ReAg (Cmmm)
functional: vdW-DF2
unit cell volume: 70.51 Å³
number of formula units Z: 2
volume per atom: 17.63 Å³

C₁₄H₂₄Ge₂ (#12)
functional: HSE06+D3
unit-cell volume: 804.2 Å³
number of atoms in the cell: 80
volume per atom: 10.05 Å³

Ba₂ScBiPb₂O₉ (#65)
functional: DFT (PBEsol)
volume of the conventional unit cell: 445.4 Å³
number of atoms in the cell: 30

CuBSe2 (C222)
functional: r2SCAN+rVV10
conventional cell volume: 401.8 Å³
number of atoms in the cell: 24

Cd₄MgZnSe₂Te₄ (#156)
functional: DFT (PBEsol)
unit cell volume (Z = 1): 366.0 Å³
volume per atom: 30.50 Å³

RbMgGaF₆ (#216)
functional: DFT (r2SCAN)
volume of the conventional unit cell: 487.4 Å³
number of atoms in the cell: 36

Ga2BAs3 (I-4m2)
functional: DFT (PBEsol)
cell volume (12 atoms): 232.2 Å³
volume per atom: 19.35 Å³

Na₂Ga₂S₂TeSe (#6)
functional: PET-MAD-S 1.6 (machine-learned potential)
volume of the unit cell: 220.8 Å³
number of formula units Z: 1
volume per atom: 27.60 Å³

GaAl₃BP₅ (#160)
functional: GFN1-xTB (tight binding)
unit cell volume (hexagonal axes, Z = 3): 593.2 Å³
volume per atom: 19.77 Å³

B2 NbRu
functional: PET-OMat-S (machine-learned potential)
unit cell volume: 32.12 Å³
number of formula units Z: 1

BaSrZn (#216)
functional: hybrid DFT (HSE06)
volume of the conventional unit cell (12 atoms): 537.8 Å³

Cu
functional: revPBE
unit cell volume: 49.15 Å³
number of atoms in the cell: 4

zinc-blende SiGe (F-43m)
functional: DFT (r2SCAN)
cell volume V: 170.5 Å³
number of atoms in the cell: 8

Zn2ZrN2 (P-3m1)
functional: DFT (r2SCAN)
unit cell volume: 63.12 Å³
number of formula units Z: 1
volume per atom: 12.62 Å³

bcc Fe
functional: MACE-MPA-0 (machine-learned potential)
unit cell volume: 23.80 Å³
number of atoms in the cell: 2

Cs2InF6 (P63mc)
functional: DFT (r2SCAN)
unit-cell volume (18 atoms): 362.5 Å³
volume per atom: 20.14 Å³